DFT results

formula, symmetry, functional, result
Zr3TiC4, Pm-3m, r2SCAN meta-GGA, cell volume 99.44 Å³; number of atoms in the cell 8
ScZrN2, P4_2/mmc, r2SCAN meta-GGA, cell volume (16 atoms) 187.0 Å³
CsFe2O4, P-62c, r2SCAN+U, unit cell volume (14 atoms) 258.2 Å³; volume per atom 18.44 Å³
Cu3Zn4, P6_3/m, r2SCAN meta-GGA, cell volume V 177.2 Å³; number of atoms in the cell 14